{"compound": "AgRu(SO4)2", "space_group": "C2/m", "method": "r²SCAN", "remark": "without LO-TO splitting", "highest-frequency Γ mode without LO–TO splitting [cm-1]": 1278}
{"compound": "NiV2O6", "space_group": "P-31m", "method": "r2SCAN+U", "remark": "has imaginary modes; without LO-TO splitting", "highest-frequency Γ mode without LO–TO splitting [cm-1]": 715}
{"compound": "ZnSi3", "space_group": "P-6m2", "method": "PET-OMAD-S (machine-learned potential)", "remark": "without LO-TO splitting", "highest-frequency Γ mode without LO–TO splitting [cm-1]": 237}
{"compound": "murdochite-type Ni6MnO8", "method": "r2SCAN+U", "remark": "without LO-TO splitting", "highest-frequency Γ mode without LO–TO splitting [cm-1]": 598}